| Formula | Space group | Functional | Remark | Result |
|---|---|---|---|---|
| IrRuO3 | Pm | r2SCAN meta-GGA | - | net magnetic moment per f.u. 0.03 μB |
| SnCoMnTi | R-3m | DFT (PBEsol) | - | magnetic moment 0.00 μB per formula unit |
| Ba3Bi2MgO9 | P63/mmc | r²SCAN+rVV10 | - | magnetic moment 0.00 μB per formula unit |
| ScCo2Sn | Fm-3m | PBEsol+SOC | other calculations of this phase find no net moment | magnetic moment 1.04 μB/formula unit |
| CuAlNi6 | C2/m | DFT (PBEsol) | doubtful: it relaxed to a cell whose proportions differ from the given one's by over 8%; another spin order may be lower | net magnetic moment 1.90 μB/formula unit |
| CrLi2O3 | Fddd | HSE06 hybrid DFT | - | net moment per formula unit 0.00 μB |
| AuCoMn2P2 | Pmn2_1 | r²SCAN+rVV10 | another spin order may be lower | total magnetic moment 7.98 μB/formula unit |
| HoOF | R-3m | TASK | other calculations of this phase find no net moment | magnetic moment 4.00 μB/formula unit |
| ZnRuCo2C | P4/mmm | r2SCAN meta-GGA | - | magnetic moment per formula unit 0.00 μB |
| Ge2V2Te5 | P-3m1 | r2SCAN meta-GGA | another spin order may be lower | total magnetic moment 4.15 μB per formula unit |
| CoKCsF4 | P1 | PBE+U | - | net magnetic moment 0.00 μB/formula unit |
| Mg2Cu2O3 | C2/m | r2SCAN meta-GGA | - | total magnetic moment per formula unit 0.00 μB |
| IrKS2 | R-3m | r²SCANh | - | total magnetic moment per formula unit 0.00 μB |
| NaK4As2 | R-3m | r²SCAN+rVV10 | - | total magnetic moment 0.00 μB/formula unit |
| SrV2Cl6 | P-31m | r²SCAN+U | - | magnetic moment per formula unit 0.00 μB |
| Ti2Sr2BaO7 | I4/mmm | r2SCAN meta-GGA | - | net moment 0.00 μB/formula unit |
| ZnPb2TeO6 | R3m | r2SCAN meta-GGA | - | magnetic moment 0.00 μB per formula unit |
| PbGe2O6 | P-31m | HSEsol | - | net magnetic moment 0.00 μB/formula unit |
| Nb3CrSr4O12 | Im-3m | r²SCAN+U | - | magnetic moment 1.0 μB/formula unit |
| RhSc2Lu4O12 | P1 | HSE12s | another spin order may be lower | magnetic moment 3.00 μB/formula unit |
| Co8Ge | R-3 | r2SCAN meta-GGA | - | magnetic moment 14.81 μB/formula unit |
| Y2O2(O2) | P3121 | r2SCAN meta-GGA | - | total spin moment per formula unit 0.00 μB |
| NaZnAs | Pca21 | r2SCAN meta-GGA | - | total magnetic moment 0.00 μB per formula unit |
| MgGeTeO6 | P312 | r²SCAN+U+rVV10 | - | net moment 0.00 μB/formula unit |